Calculated properties

## LiAlO2 in No. 194
GGA-PBEsol results
directionally averaged hole effective mass (harmonic mean): 1.147 m_e

## NaBaLaBr6 in P3, -0.5% biaxial strain in the (0001) plane
HSE results
remark: doubtful
directionally averaged hole effective mass (harmonic mean): 0.870 m_e